Computed values

When Zr2CrZn [P4/mmm] is calculated with DFT (r2SCAN), the R(450 nm) is 50 %, the R(550 nm) is 52 %, the R(633 nm) is 54 % and the R(650 nm) is 55 %.